DFT results

zinc-blende GaSb (F-43m), vacancy of Ga next to a vacancy of Sb; HSE06; total magnetisation (charge state 0): 0 Bohr magnetons; total magnetisation (charge state -2): 0 Bohr magnetons
4H-SiC (P63mc), +3% biaxial strain in the (10-10) plane; HSE06+BSE; BSE refractive index at 589 nm: 2.737 [lab value: unstrained SiC (4H, P63mc): refractive index = 2.7 (298 K)]
PbCePa2O8 (I-4m2); r2SCAN; conduction-band effective mass: 13.00 mₑ
Mn3RhPd2 (C2/m); r2SCAN (remark: the magnetic order is undecided); largest local moment: 4.10 Bohr magnetons; saturation magnetisation μ_0M_s: 0.00 T; abs(P(E<sub>F</sub>)): 0.00 %; energy of the lowest non-ferromagnetic order relative to the ferromagnetic state: -63 meV per magnetic atom
AlGaS<sub>3</sub> (Cc); PBEsol; conduction-band effective mass: 0.29 mₑ
C<sub>30</sub>H<sub>12</sub>O<sub>4</sub> (P-1), at 4 GPa; rVV10 (remark: doubtful); conduction-band effective mass: 2.18 mₑ
cubic antiperovskite SnBa<sub>3</sub>O; r2SCAN+rVV10; density ρ: 5.65 g/cc; energy relative to competing phases: -69 meV per atom; cohesion energy: 4.27 eV atom⁻¹; N(E<sub>F</sub>): 0.02 per eV per atom
chalcopyrite BeSiN<sub>2</sub>, Si-on-N antisite defect; r2SCAN with HSE06 band edges; N<sub>unpaired</sub> (q = +3): 0.00; N<sub>unpaired</sub> (q = +2): 1; N<sub>unpaired</sub> (q = +1): 2; N<sub>unpaired</sub> (q = 0): 1; N<sub>unpaired</sub> (q = -1): 0.00
Fe<sub>3</sub>Si(111)/Bi<sub>2</sub>Te<sub>3</sub>(0001); r2SCAN+rVV10; shortest interatomic distance across the interface: 2.58 angstrom
Au3Cu on AlP(110); r2SCAN with HSE06 band edges (remark: this method failed its lab check); Schottky barrier height for electrons: 1.17 eV; Schottky barrier height for holes: 1.09 eV
TaFeCoNi (Pmmm); r2SCAN; imaginary dielectric function ε<sub>2</sub> (interband only) at 3 eV: 27; imaginary dielectric function ε<sub>2</sub> (interband only) at 5 eV: 10
BaLa5Se6 (C2/m); r2SCAN+rVV10; Drude plasma energy ħΩ_p: 4.27 eV; square root of the mean-square Fermi velocity: 6.17 ×10⁵ m/s; product of resistivity and mean free path: 17.3 ×10⁻¹⁶ Ω m²; lowest Drude plasma frequency: 4.09 eV; max. plasma freq.: 4.50 eV; ρλ product along the best axis: 15.8 ×10⁻¹⁶ Ω m²